Computed values

Q: What does r2SCAN meta-GGA give for Cl3 Ge1 Li1 (No. 161)?
A: The magnetic moment is 0.00 Bohr magnetons per atom.

Task: estimate the r2SCAN meta-GGA result for CrCu2ZnGa2 (P4/mmm).
Answer: formation energy -0.06 eV per atom

Task: estimate the HSEsol result for ZrIBr2 (C2/m).
Answer: computed bandgap energy 1.10 eV

Q: What does PBEsol with the coupling to phonons give for Au1 Ba1 Sn3 (No. 129)?
A: The linear specific heat coefficient is 4.74 mJ/(mol K²).

Q: What does r2SCAN meta-GGA give for Ga9 Ni8 (No. 164)?
A: The ρ is 8.62 g/cm^3, the E_coh per atom is 4.06 eV per atom and the electronic DOS g(EF) is 0.385 per eV per atom.

Task: estimate the DFT (PBEsol) result for Ga2AlP2As (I-4m2).
Answer: polycrystalline transverse sound velocity 3.443 km s⁻¹ and Debye temperature ΘD from the average sound velocity 412.2 K

Q: What does DFT (PBE) give for O1 Sn1 U3 (No. 221)?
A: The magnetic moment is 1.08 Bohr magnetons per atom.

Task: estimate the LDA+U result for Br1 Cl1 Co1 H4 O2 (No. 8) (antiferromagnetic order between adjacent (001) planes) (remark: doubtful).
Answer: computed direct band gap 2.469 eV

Q: What does r2SCAN+U+rVV10 give for FeIrCl6 (P-31c)?
A: The maximum on-site magnetic moment is 4.03 μB, the saturation magnetic polarisation Js is 0.00 T and the energy advantage of parallel spin alignment over the best alternative arrangement is -4 meV per magnetic atom.

Q: What does r2SCAN meta-GGA give for La3 Sb2 Y1 (No. 115)?
A: The atomic volume is 32.7 A^3/atom.

Q: What does r2SCAN meta-GGA give for Lu1 O2 S1 Y1 (No. 156)?
A: The ρ is 6.85 g/cm^3, the formation energy with respect to competing phases is 4 meV/atom and the E_coh per atom is 6.90 eV per atom.

Task: estimate the PBE0 result for CuAlO2 (P63/mmc) (on the lattice of CuGaO2).
Answer: computed bandgap energy 3.89 eV

Q: What does HSE06 hybrid DFT give for Ga4 Mn3 N10 Si3 (No. 5)?
A: The Eg (HSE06) is 2.77 eV.

Q: What does r2SCAN+rVV10 give for Bi1 Sn1 Te1 (No. 156)?
A: The ρ is 7.54 g/cm^3, the formation energy with respect to competing phases is 16 meV/atom and the E_coh per atom is 3.01 eV per atom.

Task: estimate the PET-OMat-S (machine-learned potential) result for C1 N1 Zr2 (No. 160).
Answer: atomic volume 15.9 A^3/atom

Task: estimate the DFT (PBEsol) result for Al1 B1 N2 (No. 160) (+0.8% isotropic strain within the (0001) plane).
Answer: a-axis length 2.870 Å, c 13.99 Å, ρ 3.285 g/cm^3, average nearest-neighbour interatomic distance 1.647 Å, shortest center-to-vertex distance in the B coordination polyhedron 1.518 Å and maximum distance from B to its first-shell neighbors 1.518 Å

Q: What does r2SCAN meta-GGA give for Fe4 Gd1 Lu1 (No. 166)?
A: The ρ is 9.51 g/cm^3, the formation energy with respect to competing phases is 28 meV/atom, the E_coh per atom is 4.53 eV per atom and the electronic DOS g(EF) is 0.79 per eV per atom.

Q: What does DFT (PBE) give for hexagonal VB2 (uniaxial [11-20] strain of +0.75%)?
A: The density of electronic states g(E) within roughly 0.2 eV on either side of the Fermi level is 0.394 states/eV per atom and the Fermi velocity averaged over the Fermi surface is 4.998 10⁵ m/s.

Task: estimate the r2SCAN+rVV10 result for Br6 O1 V3 (No. 12).
Answer: formation energy -1.47 eV per atom

Q: What does DFT (PBE) give for Cs2SrV4O12 (P4/mmm)?
A: The ρ is 3.41 g/cm^3, the formation energy with respect to competing phases is -16 meV/atom and the E_coh per atom is 5.79 eV per atom.

Task: estimate the r2SCAN meta-GGA result for α-MnSO4 (antiferromagnetic order between adjacent (001) planes).
Answer: computed bandgap energy 3.71 eV

Task: estimate the DFT (PBEsol) result for Mo1 Ru2 (No. 139).
Answer: density of electronic states g(E) within roughly 0.2 eV on either side of the Fermi level 1.257 states/eV per atom, Fermi velocity averaged over the Fermi surface 4.431 10⁵ m/s, intraband plasma frequency ωp (isotropic average) 7.929 eV, ab-plane unscreened plasma frequency 8.352 eV, Drude plasma energy ħω_p along the c axis 7.006 eV and orientationally averaged ρλ figure of merit 4.335 10⁻¹⁶ Ω m²

Q: What does r2SCAN+U give for Fe1 Li3 O5 Si1 (No. 5)?
A: The ρ is 3.77 g/cm^3 and the formation energy with respect to competing phases is 80 meV/atom.

Q: What does r2SCAN+rVV10 give for Cl4 Na1 Y1 (No. 143)?
A: The ρ is 3.23 g/cm^3, the formation energy with respect to competing phases is 20 meV/atom and the E_coh per atom is 4.29 eV per atom.